[WC] Eu1 Mn2 P2 [#164] (remark: other calculations of this phase find no net moment): magnetic moment per formula unit = 10.36 μB
[GGA-PBEsol] Pd3 Sc5 [#193]: magnetic moment per formula unit = 0.00 μB
[r²SCAN] Co4 Ga1 Mn2 [#99]: net magnetisation per formula unit = 11.84 μ_B
[r²SCAN] Br7 Cs3 Sn2 [#139]: total magnetic moment = 0.00 μB per formula unit
[r2SCAN+U] Cs1 Fe3 O6 Sr1 [#29]: net moment per formula unit = 0.00 μB
[rev-vdW-DF2] Mo6 O20 Zr1 [#5]: total magnetic moment = 0.00 μB/formula unit
[optB88-vdW] TiCo [Pm-3m]: net magnetisation per formula unit = 0.45 μ_B
[r2SCAN+rVV10] Mn3ZrS5 [Cm]: total spin moment per formula unit = 0.00 μB
[GGA-PBEsol] K3 Na3 O8 Sb2 [#3]: total magnetic moment per formula unit = 0.00 μB
[r²SCAN] Cd1 O2 Zn1 [#26]: magnetic moment = 0.00 μB per formula unit
[r2SCAN+rVV10] PaHBr2 [P63/mmc]: total magnetic moment = 2.0 μB per formula unit
[GGA-PBE] Li1 S4 Ta1 Tl2 [#40]: total magnetic moment = 0.00 μB/formula unit
[GGA-PBEsol] Al2 Co1 Rh2 [#139] (remark: another spin order may be lower): net magnetisation = 2.31 μB per formula unit
[GGA-PBEsol] Al1 Co3 [#139] (remark: another spin order may be lower): net magnetisation = 3.98 μB per formula unit
[GGA-PBE] RbInSe2 (rubidium indium diselenide) [#140]: net moment = 0.00 μB/formula unit
[r²SCAN] Hg2 Rh1 U2 [#139]: magnetic moment = 0.00 μB/formula unit
[vdW-DF3-opt2] A15 trichromium silicide: magnetic moment = 0.00 μB per formula unit
[MS1] Cu3 Mn1 Zn4 [#123] (remark: another spin order may be lower): total magnetic moment = 2.78 μB per formula unit
[r²SCAN] Na1 P1 Sn1 [#160]: magnetic moment per formula unit = 0.00 μB
[r2SCAN+rVV10] Al1 Be1 F5 [#15]: net moment per formula unit = 0.00 μB
[r²SCAN] Mn4 Ni5 Sb4 [#115]: net moment = 16.8 μB/formula unit
[r²SCAN] Cr2 F2 O1 Ra2 Se2 [#139]: net moment per formula unit = 0.00 μB
[GGA-PBE] As1 P7 V2 [#9] (remark: another spin order may be lower): net moment per formula unit = 1.2 μB
[r2SCAN+rVV10] CuAl2Se3Br2 [P-3m1]: total magnetic moment = 0.00 μB/formula unit
[GGA-PBEsol] S4 Se4 U3 Zr1 [#6] (remark: another spin order may be lower): net magnetic moment = 5.88 μB per formula unit
[BEEF-vdW] Co1 S1 Te1 [#31] (remark: another spin order may be lower): total magnetic moment = 0.98 μB per formula unit
[GGA-PBE] Mg2 Nd1 Si2 [#123] (remark: 4f moments left out): net magnetisation per formula unit = 0.00 μ_B
[GGA-PBE] Nb1 O4 Ru1 [#65]: magnetic moment = 1.03 μB/formula unit
[r²SCAN] B1 barium monoxide: magnetic moment = 0.00 μB/formula unit
[r²SCAN] L12 VAl3 [Pm-3m]: magnetic moment per formula unit = 0.00 μB
[r²SCAN] Li1 Sc1 Si1 [#216]: magnetic moment = 0.00 μB per formula unit
[r²SCAN] Cr4 Ga1 S8 [#216]: net magnetisation = 11.00 μB per formula unit